DFT results

cubic Laves phase GdAl$_2$ by DFT-PBE → total magnetic moment 7.40 μB/formula unit